Simulation summary

When CaPdPtGa5 [No. 44] is calculated with r2SCAN, the elastic constant (C11) is 122 GPa, the elastic constant (C12) is 69.9 GPa, the elastic constant (C13) is 48.2 GPa, the elastic constant (C22) is 135 GPa, the elastic constant (C23) is 81.8 GPa and the elastic constant (C33) is 161 GPa. We ran r²SCAN+rVV10 on CsEuS2 [No. 166] and found that its interband ε2 (3 eV) is 0.88 and its interband ε2 (5 eV) is 3.3.